ScMoB4 [Cmmm]; DFT (r2SCAN); density: 5.16 g/cm³; energy above competing phases: 131 meV/atom; cohesive energy: 6.38 eV/atom; states at Fermi level: 0.06 per eV per atom
Mn2(OH)3I [P21/m]; r2SCAN+rVV10; density: 3.78 g/cm³; energy above competing phases: -32 meV/atom; cohesive energy: 4.01 eV/atom
LuMn4P2 [P42/mnm]; DFT (r2SCAN); density: 7.74 g/cm³; cohesive energy: 4.15 eV/atom; states at Fermi level: 0.55 per eV per atom
Y2HfOs6 [R-3m]; DFT (PBE); density: 15.64 g/cm³; energy above competing phases: 51 meV/atom; cohesive energy: 7.54 eV/atom; states at Fermi level: 0.87 per eV per atom
zircon-type NbBO4; DFT (r2SCAN); density: 5.23 g/cm³; energy above competing phases: -53 meV/atom; cohesive energy: 6.80 eV/atom [observed: density = 5.27 g/cm³ (zircon type, X-ray density)]
Cs2AgF5 [P4/mmm]; DFT (r2SCAN); density: 4.29 g/cm³; cohesive energy: 3.26 eV/atom
YMnSbO [P4/nmm]; r2SCAN+rVV10; density: 6.07 g/cm³; energy above competing phases: -20 meV/atom; cohesive energy: 5.33 eV/atom
MnAs2 [Pnnm]; DFT (PBE); density: 7.09 g/cm³; energy above competing phases: -27 meV/atom; cohesive energy: 3.47 eV/atom; states at Fermi level: 0.39 per eV per atom
Eu3PbO [Pm-3m]; DFT (r2SCAN); density: 8.85 g/cm³; energy above competing phases: -72 meV/atom; cohesive energy: 4.14 eV/atom; states at Fermi level: 0.40 per eV per atom
Al(OH)3 [R3c], no spin; r2SCAN+U+rVV10; density: 2.74 g/cm³ [observed: Al(OH)3 (monoclinic, P21/c): density = 2.42 g/cm³ (298 K)]
Sc2Ni3Be14 [R-3m]; DFT (PBE); density: 3.43 g/cm³; energy above competing phases: -4 meV/atom; cohesive energy: 4.21 eV/atom; states at Fermi level: 0.33 per eV per atom
PrCd2 [Fd-3m]; DFT (PBE); density: 7.80 g/cm³; energy above competing phases: 39 meV/atom; states at Fermi level: 0.77 per eV per atom
BeSiN2 [P3m1]; DFT (PBE); density: 3.55 g/cm³; energy above competing phases: 317 meV/atom; cohesive energy: 5.59 eV/atom [observed: BeSiN2 (wurtzite, P63mc): density = 3.12 g/cm³ (pycnometric)]
CaRh3B2 [P6/mmm]; DFT (r2SCAN); density: 7.88 g/cm³; energy above competing phases: -10 meV/atom; cohesive energy: 5.82 eV/atom; states at Fermi level: 0.18 per eV per atom
GdAlC [Cmcm]; DFT (r2SCAN); density: 6.50 g/cm³; energy above competing phases: 14 meV/atom; cohesive energy: 5.51 eV/atom; states at Fermi level: 0.12 per eV per atom
BaLa2Au3Ge3 [P3m1]; DFT (PBE); density: 8.78 g/cm³; cohesive energy: 4.23 eV/atom; states at Fermi level: 0.41 per eV per atom